ZrRhP [Pnma] by DFT (r2SCAN) → optical reflectivity R at 450 nm 49 %, optical reflectivity R at 550 nm 50 %, optical reflectivity R at 633 nm 56 %, optical reflectivity R at 650 nm 56 %
La5Pd5Cu2 [C2/m] by DFT (r2SCAN) → optical reflectivity R at 450 nm 42 %, optical reflectivity R at 550 nm 46 %, optical reflectivity R at 633 nm 52 %, optical reflectivity R at 650 nm 53 %
NiIr3 [I4/mmm] by DFT (r2SCAN) → optical reflectivity R at 450 nm 72 %, optical reflectivity R at 550 nm 73 %, optical reflectivity R at 633 nm 74 %, optical reflectivity R at 650 nm 75 %
CaIr4Si2 [P42/mnm] by DFT (r2SCAN) → optical reflectivity R at 450 nm 54 %, optical reflectivity R at 550 nm 50 %, optical reflectivity R at 633 nm 51 %, optical reflectivity R at 650 nm 51 %